We ran GGA-PBEsol on Cd5OTe4 (I-4m2) and found that its lowest optical phonon frequency at Γ (imaginary shown as negative) is 20.19 cm-1, its mean phonon thermal conductivity κ_ph at a temperature of 300 K is 1.009 W/m·K, its κ_ph(300 K) perpendicular to the c axis is 1.238 W/m·K and its isotopically pure lattice thermal conductivity κ_pure at 300 K, averaged over x, y and z is 1.013 W/m·K.